r2SCAN run on ReNi in P4/mmm finished: unit cell volume = 25.14 Å³, number of atoms in the cell = 2
PBE run on LiRh3 in Imm2 finished: cell volume = 108.4 Å³, number of formula units Z = 2, volume per atom = 13.56 Å³